When monoclinic Sn7OsSi16O48(110) surface (P2) is calculated with r2SCAN meta-GGA, the surface energy is 1.10 J/m².

When rhombohedral Pb4HfS6 (R-3c) is calculated with r²SCAN+rVV10, the shear modulus is 18 GPa and the Young's modulus is 48 GPa.